tin tungsten oxide Sn7WO16 (Immm) / r²SCANh (remark: the magnetic order is undecided) / net magnetic moment: 0.00 μB/formula unit
cesium vanadium bromide CsVBr3 (P6_3/mmc) / DFT (r2SCAN) / magnetic moment: 0.00 μB/formula unit
mercury fluoride Hg7F13 (I4/mmm) / DFT (r2SCAN) / total spin moment per formula unit: 0.00 μB
Ca3MnN3 (P63/m) / DFT (r2SCAN) / total magnetic moment per formula unit: 0.00 μB
zirconium tin oxide Zr3SnO8 (Pmmm) / hybrid DFT (HSE06) / net magnetic moment: 0.00 μB/formula unit
MgAl2S4 (Fd-3m) / DFT (r2SCAN) / total spin moment: 0.00 μB per formula unit
diarsenic trisulfide (Ia-3) / r²SCAN+rVV10 / net magnetic moment: 0.00 μB per formula unit
CrMn3Te8 (R-3m) / BEEF-vdW / net moment per formula unit: 11.36 μB
Rb3BAs2 (C2/c) / r²SCAN+rVV10 / magnetic moment: 0.00 μB/formula unit
Mn-Pd compound MnPd2 (Cmcm) / hybrid DFT (HSE06) (remark: not the ground state) / magnetic moment per formula unit: 4.85 μB
La-Ag-Zn compound LaAg3Zn2 (P6/mmm) / DFT (r2SCAN) / net moment: 0.00 μB/formula unit
SnBrF3 (I4mm) / rev-vdW-DF2 / magnetic moment: 0.00 μB per formula unit
SiTeSe (I2_12_12_1) / r²SCAN+rVV10 / magnetic moment: 0.00 μB per formula unit
ZrMoO2(PO4)2 (P4/n) / r²SCAN+rVV10 / magnetic moment: 0.00 μB/formula unit
lead palladium uranium sulfide Pb2PdUS5 (Cmc2_1) / DFT (r2SCAN) / net magnetic moment: 0.00 μB per formula unit
NaInSnO4 (P4122) / hybrid DFT (HSE06) / total spin moment: 0.00 μB per formula unit